Calculated properties

| compound | symmetry | method | result |
|---|---|---|---|
| Co2 Sb2 Sc1 Ta1 | Pmn2$_1$ | r2SCAN meta-GGA | hole Fröhlich coupling constant 0.448; E$_b$ (hole polaron) 17 meV; hole polaron effective mass 1.2 m_e; average LO phonon energy 37 meV |
| GaPSe2S2 | P222 | r²SCAN+rVV10 and r²SCAN | hole Fröhlich coupling constant 1.01; E$_b$ (hole polaron) 40 meV; hole polaron effective mass 1.4 m_e; average LO phonon energy 39 meV |
| Ag1 Ba4 Cu1 O6 | Cmcm | r2SCAN meta-GGA | hole Fröhlich coupling constant 2.69; E$_b$ (hole polaron) 109 meV; hole polaron effective mass 2.3 m_e; average LO phonon energy 39 meV |
| Al2 Ga1 Sb3 | Cc | r²SCAN+rVV10 and r²SCAN | hole Fröhlich coupling constant 0.107; E$_b$ (hole polaron) 3.7 meV; hole polaron effective mass 0.34 m_e; average LO phonon energy 34 meV |
| Bi2 Mg1 Te4 | R$\bar{3}$m | r²SCAN+rVV10 and r²SCAN | hole Fröhlich coupling constant 0.732; E$_b$ (hole polaron) 13 meV; hole polaron effective mass 0.44 m_e; average LO phonon energy 17 meV |
| ordered Ba$_{0.5}$Sr$_{0.25}$Ca$_{0.25}$Se | P2/m | r²SCAN+rVV10 and r²SCAN | hole Fröhlich coupling constant 2.20; E$_b$ (hole polaron) 56 meV; hole polaron effective mass 0.96 m_e; average LO phonon energy 25 meV |
| ordered MoSe$_{0.5}$S$_{1.5}$ | P$\bar{6}$m2 | r²SCAN+rVV10 and r²SCAN | hole Fröhlich coupling constant 0.017; E$_b$ (hole polaron) 0.68 meV; hole polaron effective mass 0.77 m_e |
| Al5 As2 P1 Se3 | Pmm2 | r2SCAN meta-GGA | hole Fröhlich coupling constant 0.991; E$_b$ (hole polaron) 44 meV; hole polaron effective mass 1.5 m_e; average LO phonon energy 41 meV |
| Ga1 Ge1 Te1 | R$\bar{3}$m | r²SCAN+rVV10 and r²SCAN | hole Fröhlich coupling constant 0.143; E$_b$ (hole polaron) 3.4 meV; hole polaron effective mass 0.19 m_e; average LO phonon energy 24 meV |
| As2 Cu3 K3 | R$\bar{3}$m | r2SCAN meta-GGA | hole Fröhlich coupling constant 1.87; E$_b$ (hole polaron) 30 meV; hole polaron effective mass 1.6 m_e; average LO phonon energy 16 meV |
| B1 F1 O1 | Cm | r²SCAN+rVV10 and r²SCAN | hole Fröhlich coupling constant 2.74; average LO phonon energy 141 meV |